{"compound": "Ba₁₀P₆O₂₄S", "space_group": "P3̄", "method": "G0W0 with the Bethe-Salpeter equation (from r2SCAN)", "calculated optical gap E_opt from G_0W_0 plus the Bethe-Salpeter equation [eV]": 3.99, "G0W0-BSE energy of the first direct exciton [eV]": 3.99, "calculated excitonic binding energy entering the optical bandgap [eV]": 1.24}